{"formula": "Zn₃Cd₂S₄Se", "sg": "Imm2, No. 44", "xc": "rev-vdW-DF2", "ΔEf [eV per atom]": -0.80}
{"formula": "Mn2GaCrO6", "sg": "P1", "xc": "r2SCAN+U and HSE06", "largest thickness-shear coupling k² [%]": 8.4, "largest effective e31 of a substrate-clamped film [C/m2]": 1.11, "maximum energy harvesting figure of merit [GPa]": 9.7}